DFT results

Compound  Space group  Method  Remark  Result
Ge$_3$As$_4$  P31c, trigonal  MACE-MPA-0 (machine-learned potential)  -  unit-cell volume 708.8 Å³; number of formula units Z 4
ZnGeO$_3$ ilmenite  -  r2SCAN+rVV10  -  unit-cell volume (hexagonal axes) 293.4 Å³; number of formula units Z 6
Sr$_2$ZrSnO$_6$  Pmm2, orthorhombic  rigid-ion Morse (force field)  doubtful  unit-cell volume 139.6 Å³; number of formula units Z 1
TlZnRuCl6  P312  r2SCAN+rVV10  -  unit-cell volume 235.6 Å³; number of formula units Z 1
YVO$_4$  I4$_1$/amd, tetragonal  SCAN+rVV10  -  unit-cell volume 317.2 Å³; number of formula units Z 4
SrMoS$_4$  I4$_1$/amd, tetragonal  r²SCAN  -  unit-cell volume 700.3 Å³; number of atoms in the cell 24
LaY$_3$Al$_4$O$_{12}$  Im$\bar{3}$m, cubic  SevenNet-0 (machine-learned potential)  -  unit-cell volume 418.9 Å³; number of formula units Z 2
CsKI$_2$Cl$_2$  I4mm, tetragonal  r2SCAN+rVV10  -  unit-cell volume 482.8 Å³; number of formula units Z 2
SrMg$_3$Zn$_2$  P6/mmm, hexagonal  r²SCAN  -  unit-cell volume 424.3 Å³; number of atoms in the cell 18
BeGeF4  P21/m  r2SCAN+rVV10  -  unit-cell volume (12 atoms) 154.4 Å³
kesterite Cu$_2$ZnGeSe$_4$  -  r²SCAN  -  unit-cell volume 348.3 Å³; number of atoms in the cell 16
YGaSe$_2$  R$\bar{3}$m, rhombohedral  WC  -  unit-cell volume (hexagonal axes) 307.7 Å³; number of atoms in the cell 12; volume per atom 25.64 Å³
RaSrSF$_2$  P4/nmm, tetragonal  r2SCAN+rVV10  -  unit-cell volume 218.3 Å³; number of atoms in the cell 10; volume per atom 21.83 Å³
Fr$_2$VOF$_5$  I4mm, tetragonal  GGA-PBEsol  -  unit-cell volume 377.9 Å³; number of atoms in the cell 18
Ag$_5$Ga$_3$  C2/m, monoclinic  HSE  -  unit-cell volume 276.3 Å³; number of formula units Z 2
V$_2$Al$_3$  P4$_1$32, cubic  r²SCAN  -  unit-cell volume 297.2 Å³; number of atoms in the cell 20; volume per atom 14.86 Å³
Ta$_2$Zn$_3$Al$_{14}$Ge  I4/mmm, tetragonal  r²SCAN  -  unit-cell volume 1886 Å³; number of formula units Z 6
BaZrAs$_2$  R$\bar{3}$m, rhombohedral  r²SCAN  -  unit-cell volume (hexagonal axes, Z = 3) 324.1 Å³
Mg$_{17}$AlTe$_{18}$  P2/m, monoclinic  r²SCAN  -  unit-cell volume (72 atoms) 2454 Å³; volume per atom 34.09 Å³
MoNiAl$_2$  P4mm, tetragonal  r²SCAN  -  unit-cell volume (Z = 1) 55.83 Å³
KNbSe$_2$  R3m, rhombohedral  r2SCAN+rVV10  -  unit-cell volume (hexagonal axes, 12 atoms) 270.7 Å³
Mo4GaGeC2  P-6m2  r²SCAN  -  unit-cell volume (8 atoms) 106.3 Å³
SrBe$_2$As$_2$  I4/mmm, tetragonal  PET-MAD-S 1.6 (machine-learned potential)  -  unit-cell volume 185.6 Å³; number of formula units Z 2
15R-SiC  R3m, rhombohedral  PET-MAD-S 1.6+D3(BJ) (machine-learned potential)  -  unit-cell volume (hexagonal axes) 307.3 Å³; number of formula units Z 15
BaCN$_2$  C2/m, monoclinic  DFT-LDA  -  unit-cell volume 155.1 Å³; number of formula units Z 2
Li$_3$HoEr$_2$Te$_6$  C2/m, monoclinic  r2SCAN+rVV10  -  unit-cell volume (Z = 2) 668.9 Å³
Ta$_9$Nb$_2$  C2/m, monoclinic  GGA-PBEsol  -  unit-cell volume 388.4 Å³; number of atoms in the cell 22; volume per atom 17.66 Å³
rock salt TlBr  Fm$\bar{3}$m, cubic  PET-OMAD-S (machine-learned potential)  -  unit-cell volume 281.9 Å³; number of atoms in the cell 8
FeVO$_4$  P$\bar{4}$3m, cubic  r²SCAN  -  unit-cell volume (Z = 1) 70.92 Å³
LaSn$_2$Pb  P4/mmm, tetragonal  PET-OMAD-S (machine-learned potential)  -  unit-cell volume 110.4 Å³; number of formula units Z 1
CuNi$_2$O$_3$  Cmcm, orthorhombic  MACE-MPA-0 (machine-learned potential)  doubtful: it relaxed to a cell whose proportions differ from the given one's by over 8%  unit-cell volume (Z = 4) 228.5 Å³; volume per atom 9.523 Å³
Ag$_2$SnPbBr$_6$  Cm, monoclinic  GGA-PBEsol  -  unit-cell volume 698.5 Å³; number of atoms in the cell 20